{"compound": "Cl6 Er1 La1(10-10) surface", "space_group": "P-3", "method": "r2SCAN+rVV10", "adsorption energy of CO calculated with this run's functional [eV]": -0.52}